orthorhombic Sc₃ZrN₄ (Cmmm, No. 65) by r²SCAN → electrical resistivity of a square nanowire 8 nm wide at 300 K (r2SCAN, with any SOC correction) 25.9 μΩ·cm, Drude relaxation time at 300 K 17.1 fs, phonon-limited resistivity at 77 K from the Ziman formula (r2SCAN, including any spin-orbit correction) 0.39 μΩ·cm, r2SCAN plasma frequency 5.07 eV, r2SCAN phonon-limited temperature coefficient of resistivity α at 300 K with any correction for spin-orbit coupling 0.524 % per K, resistivity along the most resistive direction divided by that along the least resistive (r²SCAN, any spin-orbit correction included) 1.01